{"formula": "CuMnCl3", "sg": "Pnma, #62", "xc": "r²SCAN+U+rVV10", "magnetic moment [μB/formula unit]": 0.00}
{"formula": "Li2NiP2S6", "sg": "P312, #149", "xc": "r2SCAN", "magnetic moment [μB/formula unit]": 0.00}
{"formula": "antiperovskite La3InN", "sg": "Pm-3m, #221", "xc": "r2SCAN", "magnetic moment [μB/formula unit]": 0.00}
{"formula": "GdThTe6", "sg": "Amm2, #38", "xc": "r²SCAN+rVV10", "magnetic moment [μB/formula unit]": 0.00}
{"formula": "ZnSi2Se", "sg": "R3m, #160", "xc": "r2SCAN", "magnetic moment [μB/formula unit]": 0.00}
{"formula": "LaWB4", "sg": "Cmmm", "xc": "r²SCAN+rVV10", "magnetic moment [μB/formula unit]": 0.00}
{"formula": "TiV2NbO8", "sg": "Immm, #71", "xc": "LDA", "remark": "another spin order may be lower", "magnetic moment [μB/formula unit]": 2.93}
{"formula": "LuCrO4", "sg": "I41/amd, #141", "xc": "r²SCAN+U", "magnetic moment [μB/formula unit]": 1.00}
{"formula": "CdBrCl", "sg": "Pnma, #62", "xc": "r²SCAN+rVV10", "magnetic moment [μB/formula unit]": 0.00}
{"formula": "K2PtF6 (potassium hexafluoroplatinate(IV))", "sg": "P-3m1, #164", "xc": "r²SCAN+rVV10", "magnetic moment [μB/formula unit]": 0.00}
{"formula": "HfCr6Te", "sg": "P4/mmm, #123", "xc": "r²SCAN+rVV10", "magnetic moment [μB/formula unit]": 6.06}
{"formula": "V2Co3Ni3", "sg": "Pmmm, #47", "xc": "PBEsol", "magnetic moment [μB/formula unit]": 0.62}
{"formula": "BaCaRu2O6", "sg": "Amm2, #38", "xc": "revTPSS", "remark": "another spin order may be lower", "magnetic moment [μB/formula unit]": 3.86}
{"formula": "ScTiIr5P2", "sg": "P4/mmm, #123", "xc": "r2SCAN", "magnetic moment [μB/formula unit]": 0.00}
{"formula": "RuZnB", "sg": "Fddd, #70", "xc": "r²SCAN+rVV10", "magnetic moment [μB/formula unit]": 0.00}
{"formula": "KAgPdF6", "sg": "I-4, #82", "xc": "r²SCAN+rVV10", "magnetic moment [μB/formula unit]": 0.00}